Simulation summary

At the r2SCAN level, HfTi<sub>5</sub>Mo<sub>2</sub>Ga<sub>4</sub> (C2/m) (+0.8% biaxial strain in the (001) plane) shows a longest Hf bond length in the first coordination shell of 3.441 Å and a strain perpendicular to the (001) plane of -0.547 %.
At the r2SCAN level, HfNi<sub>5</sub> (Cmmm) (-3% biaxial strain in the (100) plane) shows a longest Hf bond length in the first coordination shell of 2.594 Å and a strain perpendicular to the (100) plane of 3.545 %.
At the r2SCAN level, orthorhombic-II hafnium oxide (-2.4% biaxial strain in the (001) plane) shows a longest Hf bond length in the first coordination shell of 2.525 Å and a strain perpendicular to the (001) plane of 2.011 %.